First-principles data

1. hexagonal GaZnLi₂ (P6₃/mmc): r2SCAN+rVV10 solar-weighted absorptance of a planar surface 40 %, Q_LSP (−ε′/ε″) at 555 nm 0.00, spectral reflectance at 555 nm 45 %, daylight transmittance at a film thickness of 10 nm 40 %, difference in %R between polarizations (λ = 555 nm) 4 points, principal plasma energy ratio ħω_p,mid/ħω_p,max 1
2. tetragonal Bi₅Hg₂Li₅ (P4mm): r2SCAN+rVV10 solar-weighted absorptance of a planar surface 24 %, Q_LSP (−ε′/ε″) at 633 nm 2.05, spectral reflectance at 633 nm 70 %, daylight transmittance at a film thickness of 10 nm 42 %, difference in %R between polarizations (λ = 633 nm) 57 points